Computed values

## Er$_{3}$Ir$_{3}$Ga$_{8}$ (Immm)
r2SCAN results
interband ε$_{2}$ at 3 eV: 18
interband ε$_{2}$ at 5 eV: 9.6

## YB4 (P4/mbm)
r2SCAN results
interband ε$_{2}$ at 3 eV: 7.9
interband ε$_{2}$ at 5 eV: 8.8

## Ca$_{2}$Ag$_{3}$Au$_{4}$ (Fmmm)
r2SCAN results
interband ε$_{2}$ at 3 eV: 4.9
interband ε$_{2}$ at 5 eV: 4.4

## CaLa$_{5}$Ag$_{6}$ (Cmmm)
r2SCAN results
interband ε$_{2}$ at 3 eV: 7.0
interband ε$_{2}$ at 5 eV: 6.1

## Pt$_{2}$Cu$_{3}$Zn$_{3}$ (Pmmm)
r2SCAN results
interband ε$_{2}$ at 0.5 eV: 85
interband ε$_{2}$ at 0.75 eV: 52
interband ε$_{2}$ at 1 eV: 30
interband ε$_{2}$ at 1.25 eV: 19
interband ε$_{2}$ at 1.5 eV: 14
interband ε$_{2}$ at 2 eV: 11

## Pd2AgAs (P4/mmm)
r2SCAN results
interband ε$_{2}$ at 3 eV: 11
interband ε$_{2}$ at 5 eV: 7.5

## Ca$_{6}$Si$_{5}$N$_{2}$ (Pmmn)
r2SCAN results
interband ε$_{2}$ at 0.5 eV: 8.0
interband ε$_{2}$ at 0.75 eV: 6.8
interband ε$_{2}$ at 1 eV: 6.2
interband ε$_{2}$ at 1.25 eV: 3.6
interband ε$_{2}$ at 1.5 eV: 3.0
interband ε$_{2}$ at 2 eV: 6.7

## Ca2MgRh3 (P63/mmc)
r2SCAN results
interband ε$_{2}$ at 3 eV: 13
interband ε$_{2}$ at 5 eV: 4.8

## ZrPd6Al (P4/mmm)
r2SCAN results
interband ε$_{2}$ at 0.5 eV: 20
interband ε$_{2}$ at 0.75 eV: 22
interband ε$_{2}$ at 1 eV: 23
interband ε$_{2}$ at 1.25 eV: 27
interband ε$_{2}$ at 1.5 eV: 28
interband ε$_{2}$ at 2 eV: 33

## Sr$_{3}$Hg$_{2}$ (P4/mbm)
r2SCAN results
interband ε$_{2}$ at 0.5 eV: 61
interband ε$_{2}$ at 0.75 eV: 54
interband ε$_{2}$ at 1 eV: 39
interband ε$_{2}$ at 1.25 eV: 24
interband ε$_{2}$ at 1.5 eV: 17
interband ε$_{2}$ at 2 eV: 7.8

## Sr5Ge3 (I4/mcm)
r2SCAN results
interband ε$_{2}$ at 3 eV: 12
interband ε$_{2}$ at 5 eV: 5.4

## Y$_{2}$CuAl$_{8}$ (P4/mmm)
r2SCAN results
interband ε$_{2}$ at 0.5 eV: 57
interband ε$_{2}$ at 0.75 eV: 42
interband ε$_{2}$ at 1 eV: 24
interband ε$_{2}$ at 1.25 eV: 19
interband ε$_{2}$ at 1.5 eV: 23
interband ε$_{2}$ at 2 eV: 26